DFT results

ZrTa₄Mo in No. 38 by r²SCAN → longest distance from Ta to its first shell of neighbours 3.498 Å